DFT results

When LiCaP (space group P4/nmm) is calculated with LAK, the cell volume V is 115.1 Å³, the number of formula units Z is 2 and the volume per atom is 19.19 Å³. When GaAl2As3 (space group I-4m2) is calculated with LDA, the cell volume is 268.4 Å³ and the number of atoms in the cell is 12.